Calculated properties

hafnon (hafnium silicate), +0.5% uniaxial strain along [001] by r2SCAN meta-GGA => lowest zone-center optical phonon frequency (negative if imaginary) 145.9 1/cm